First-principles data

HISS run on Ba4Co2Ag2CN (I4/mmm) finished: V/N = 24.1 Å³ per atom
HISS run on YLuInF7 (Amm2), in the unit cell of LuScInF7 finished: computed bandgap energy = 5.00 eV